Task: estimate the r2SCAN result for RuLaH5 (space group P2_1/m).
Answer: Ru–H nearest-neighbor distance 1.67 Å and La–H nearest-neighbor distance 2.46 Å

Q: What does r2SCAN with spin–orbit coupling give for SrAg2SnS4 (space group I222) (remark: The undoped crystal's own electrons and holes change the coefficient by 10 μV/K or more up to 10¹⁸ per cm³ at 600 K and up to 10¹⁹ at 900 K, and the second set's often at heavier doping and lower temperature too. Those values hang on the gap, and on giving electrons and holes the same relaxation time. r2SCAN usually makes a gap too narrow. HSE06 gives these bands a gap of 1.11 eV)?
A: The undoped thermopower S at 300 K with relaxation time inversely proportional to the DOS is -475 μV K⁻¹, the undoped thermopower S at 600 K with relaxation time inversely proportional to the DOS is -256 μV K⁻¹ and the undoped thermopower S at 900 K with relaxation time inversely proportional to the DOS is -170 μV K⁻¹.

Q: What does r2SCAN with spin–orbit coupling give for In2Te2S (space group I41md)?
A: The σ_a/τ (undoped, 900 K) is 0.0016 ×10¹⁸ per Ω m s and the ratio of c-axis electrical conductivity to relaxation time at 900 K without doping is 0.00046 ×10¹⁸ per Ω m s.

Q: What does r2SCAN give for Sr3Ga3NbSi2O14 (space group P321)?
A: The highest thickness-shear piezoelectric coupling K² is 3.3 %, the thin-film piezo coefficient e31f (max.) is 0.58 C m⁻² and the (e_31,f²/ε)_max is 3.1 GPa.

Q: What does HSE06 on a learned potential's paths give for O vacancy hopping in zinc orthotitanate (space group P4_322) (ion charge: -2, path: the easiest)?
A: The migration energy barrier is 0.89 eV.

Task: estimate the HSE06 with spin–orbit coupling result for SiAsSe3 (space group R-3).
Answer: undoped thermopower S at 900 K with relaxation time inversely proportional to the DOS 610 μV K⁻¹

Q: What does r2SCAN give for LaAuO (space group R-3m)?
A: The energy offset between the first and second valence bands is 1.96 eV.

Q: What does HSE03 give for Ta8V (space group I4/mmm)?
A: The average volume per atom is 17.6 Å3/atom.

Q: What does r2SCAN+U give for NiFe2(PO4)3 (space group R-3c) (at 300 K) (remark: metallic, and in good metals electrons carry most of the heat; the lattice part leaves out scattering by electrons, so may be too high)?
A: The lattice contribution to the thermal conductivity is 2.3 W m⁻¹ K⁻¹, the κ_L (isotopically pure) is 2.3 W m⁻¹ K⁻¹, the lattice thermal conductivity including grain-boundary scattering (100 nm grains) is 1.9 W m⁻¹ K⁻¹, the phonon thermal diffusivity is 0.99 mm²/s, the volumetric specific heat at constant volume is 2.36 MJ/(m³ K) and the anharmonic linewidth/frequency (heat-capacity-weighted, %) is 3.3.

Q: What does r2SCAN give for AlInY6 (space group P4/mmm)?
A: The worst-axis resistivity scaling figure of merit ρ_0 × λ is 27.5 ×10⁻¹⁶ Ω m² and the current spin polarisation P is -2 %.

Q: What does revTPSS give for magnesium oxide?
A: The formation energy per atom is -2.79 eV per atom.
In experiments on it, the formation enthalpy is -143.84 kcal/mol (fcc, 298 K).

Task: estimate the r2SCAN result for CeCrOS2 (space group C2/m).
Answer: ⟨ε_2^inter⟩ (800–2500 nm) 1.9

Q: What does r2SCAN+D3(BJ) give for PtSeTe (space group C2/m) (+2.25% shear strain between [010] and [001])?
A: The softest optical mode frequency at q = 0 (negative if unstable) is 76.20 1/cm.

Q: What does r2SCAN give for Ga2Rh4FeMg (space group P4/mmm)?
A: The ε_2^inter(3 eV) is 17 and the ε_2^inter(5 eV) is 5.9.

Q: What does TPSS give for VTiGe (space group P-62m) (remark: doubtful: it includes the strain energy of another functional's geometry)?
A: The structural energy difference relative to the P4/nmm form is 104.7 meV per atom.

Task: estimate the r2SCAN+U result for BaVS2O8 (space group R-3) (at 300 K).
Answer: median MFP of heat-carrying phonons 20 nm, median phonon group velocity (heat-carrying modes) 2.6 km s⁻¹ and median lifetime of heat-carrying phonons 6.6 ps

Task: estimate the r2SCAN+rVV10 result for C10H28ClN5O11S (space group C2).
Answer: shear modulus 7.9 GPa, Young's modulus (Y) 21.1 GPa, negative ratio of transverse to axial strain 0.34, density ρ 1.63 g cm⁻³, bulk modulus 19.8 GPa and universal anisotropic index 1.2

Task: estimate the r2SCAN result for MoNi2Pt (space group Pnma).
Answer: ħω_p 3.49 eV, r.m.s. Fermi speed 2.83 ×10⁵ m/s, λ × ρ_0 13.0 ×10⁻¹⁶ Ω m², min. plasma freq. 2.12 eV, max. plasma freq. 5.03 eV and resistivity × MFP along the best axis 6.37 ×10⁻¹⁶ Ω m²

Task: estimate the r2SCAN result for BaPdInGa (space group R3m).
Answer: Ba 5d PDOS at E_F (states/eV/Ba atom) 0.88, Pd 4d PDOS at E_F (states/eV/Pd atom) 0.36, In 5s PDOS at E_F (states/eV/In atom) 0.035, In 5p PDOS at E_F (states/eV/In atom) 0.65, Ga 4s PDOS at E_F (states/eV/Ga atom) 0.087 and Ga 4p PDOS at E_F (states/eV/Ga atom) 0.85

Q: What does r2SCAN give for GaNi14Mo (space group P4/mmm)?
A: The number of electrons in occupied 4p states per Ga atom is 2.7 and the centre of gravity of the occupied Ga 4p states with respect to the Fermi energy is -4.53 eV.

Q: What does r2SCAN give for PtSiSb (space group P2_1/c)?
A: The ⟨q_Bader⟩(Pt) is -1.27 e, the ⟨q_Bader⟩(Si) is 0.91 e and the ⟨q_Bader⟩(Sb) is 0.37 e.

Q: What does LDA give for Ta4Mo3W (space group P4/mmm)?
A: The mean density of states in a window of roughly ±0.2 eV centred on E_F is 0.656 states/eV per atom.

Task: estimate the r2SCAN result for YPtCuAl2 (space group I4mm).
Answer: optical reflectivity R at 450 nm 49 %, optical reflectivity R at 550 nm 60 %, optical reflectivity R at 633 nm 66 % and optical reflectivity R at 650 nm 69 %

Task: estimate the r2SCAN result for AgIr2Ru (space group P3m1).
Answer: softest optical mode frequency at q = 0 (negative if unstable) 57.81 1/cm

Q: What does r2SCAN give for GaNi2Hf2Sb (space group I-42d)?
A: The shear modulus is 86.7 GPa, the Young's modulus (Y) is 216 GPa, the negative ratio of transverse to axial strain is 0.25, the density ρ is 10.4 g cm⁻³, the bulk modulus is 143 GPa and the universal anisotropic index is 0.00.

Q: What does r2SCAN with spin–orbit coupling give for AgInSe2 (space group Pna21) (remark: The undoped crystal's own electrons and holes change the coefficient by 10 μV/K or more up to 10¹⁸ per cm³ at 600 K and up to 10¹⁹ at 900 K, and the second set's often at heavier doping and lower temperature too. Those values, of which some even have their sign reversed, hang on the gap, and on giving electrons and holes the same relaxation time. r2SCAN usually makes a gap too narrow. HSE06 gives these bands a gap of 0.99 eV)?
A: The ratio of c-axis electrical conductivity to relaxation time at 300 K without doping is 0.00011 ×10¹⁸ per Ω m s, the ratio of c-axis electrical conductivity to relaxation time at 600 K without doping is 0.036 ×10¹⁸ per Ω m s and the ratio of c-axis electrical conductivity to relaxation time at 900 K without doping is 0.31 ×10¹⁸ per Ω m s.

Q: What does HISS give for Sn2Zn2HgTe5 (space group Imm2) (remark: doubtful: it relaxed to a cell whose proportions differ from the given one's by over 8%)?
A: The mean density of states in a window of roughly ±0.2 eV centred on E_F is 0.174 states/eV per atom.

Q: What does r2SCAN give for PdSi on Si(001), with segregated Pt?
A: The interfacial energy is 0.66 J/m².

Task: estimate the PET-OMat-S (machine-learned potential) result for YMn3Ga9 (space group C2/m) (+1.5% uniaxial strain along [001]).
Answer: average volume per atom 16.0 Å3/atom

Task: estimate the r2SCAN result for AgSeS (space group P2/m).
Answer: real part ε_1 of the complex permittivity for 633 nm light 0.16 and imaginary dielectric function ε_2(633 nm) 1.6

Task: estimate the r2SCAN result for MnMgP (space group P4/nmm).
Answer: ε_2^inter(3 eV) 10 and ε_2^inter(5 eV) 10

Task: estimate the r2SCAN result for Sc4RuPd2Sn (space group R-3m).
Answer: DOS at E_F 0.28 per eV per atom